Crystal  Space group  Method  Magnetic moment [μB per formula unit]
Ag8Ge3HfS8Se4  Cm  r²SCANh  0.00